V2O3(SeO3)2 [P21/c], O vacancy, site 4e at 0.06 0.54 0.84 | r2SCAN+rVV10 with HSE06 band edges (remark: further charges may be stable) | transition level (2+/0) above Ev: 2.09 eV | transition level (2+/0) below Ec: 1.22 eV
kesterite Cu2ZnGeS4 [I-4], Ge on Zn's site | HSE06 (remark: further charges may be stable) | double donor level (2+/+) above Ev: 0.69 eV | double donor level (2+/+) below Ec: 1.22 eV | donor level (+/0) above Ev: 0.79 eV | donor level (+/0) below Ec: 1.11 eV
Rb2Bi2(SeO3)3F2 [Cm], F vacancy | DD-RSH-CAM (remark: further charges may be stable) | transition level (+/-) above Ev: 3.80 eV | transition level (+/-) below Ec: 2.14 eV
barium diselenide (BaSe₂) [C2/c], bromine atom occupying a selenium lattice site (Br_Se) | r2SCAN+rVV10 with HSE06 band edges | transition level (+/-) above Ev: 0.66 eV | transition level (+/-) below Ec: 0.98 eV
KSb [P2₁/c], oxygen atom occupying an antimony lattice site (O_Sb), on the 4e position, fractional coordinates 0.32, 0.6, 0.29 | r2SCAN+rVV10 with HSE06 band edges | donor level (+/0) above Ev: 0.35 eV | donor level (+/0) below Ec: 0.88 eV | acceptor level (0/-) above Ev: 0.57 eV | acceptor level (0/-) below Ec: 0.66 eV
CdSe₄Zn₃ [P-4m2], selenium monovacancy (V_Se), 2g (0, 0.5, 0.14) | DD-RSH-CAM (remark: further charges may be stable) | transition level (2+/0) above Ev: 1.11 eV | transition level (2+/0) below Ec: 1.58 eV
orthorhombic strontium hafnate [Pnma], lithium atom occupying a strontium lattice site (Li_Sr) | r2SCAN with HSE06 band edges | acceptor level (0/-) above Ev: 0.91 eV | acceptor level (0/-) below Ec: 4.95 eV
Li3BO3 [P21/c], Be on B's site | HSE06 (remark: further charges may be stable) | donor level (+/0) above Ev: 1.14 eV | donor level (+/0) below Ec: 6.13 eV | acceptor level (0/-) above Ev: 1.47 eV | acceptor level (0/-) below Ec: 5.80 eV
Be4Te3Se [P-4m2], N on Se's site | r2SCAN with HSE06 band edges | acceptor level (0/-) above Ev: 0.10 eV | acceptor level (0/-) below Ec: 2.53 eV
AsIn₂P [P-4m2], arsenic monovacancy (V_As) | DD-RSH-CAM | transition level (3+/+) above Ev: 0.03 eV | transition level (3+/+) below Ec: 0.89 eV | transition level (+/-) above Ev: 0.79 eV | transition level (+/-) below Ec: 0.14 eV
fluorite calcium fluoride, fluorine–vacancy defect pair (Fᵢ–V_Ca) | PBE0 | acceptor level (0/-) above Ev: 1.82 eV | double acceptor level (-/2-) above Ev: 3.08 eV
rhombohedral tricalcium silicate, arsenic atom occupying a silicon lattice site (As_Si), 3a position with (x, y, z) = (0, 0, 0.44) | HSE06 (remark: further charges may be stable; The perfect crystal gains by a distortion that a defect or a carrier set off in another calculation, so it is probably unstable at 0 K, and these numbers are for the undistorted form) | transition level (+/-) above Ev: 3.12 eV | transition level (+/-) below Ec: 1.70 eV | transition level (-/3-) above Ev: 4.52 eV | transition level (-/3-) below Ec: 0.30 eV
S₄SrY₂ [Cmcm], lanthanum atom occupying a strontium lattice site (La_Sr) | r2SCAN+rVV10 with HSE06 band edges (remark: Its formation energy is below zero at every Fermi level, so either the crystal takes up this defect in bulk, or a competing phase that would limit it isn't listed) | donor level (+/0) above Ev: 2.22 eV | donor level (+/0) below Ec: 0.02 eV
tellurium-I, substitutional nitrogen (N_Te) | DD-RSH-CAM | acceptor level (0/-) above Ev: 0.00 eV | acceptor level (0/-) below Ec: 0.45 eV
Cd₂S₃Zn [Imm2], nickel atom occupying a zinc lattice site (Ni_Zn) | r2SCAN with HSE06 band edges | donor level (+/0) above Ev: 0.31 eV | donor level (+/0) below Ec: 2.06 eV | acceptor level (0/-) above Ev: 2.21 eV | acceptor level (0/-) below Ec: 0.16 eV
Ge₃Se₂Te [P3m1], nitrogen atom occupying a selenium lattice site (N_Se), 1b site (1/3, 2/3, 0.8) | HSE06 | acceptor level (0/-) above Ev: 0.00 eV | acceptor level (0/-) below Ec: 0.69 eV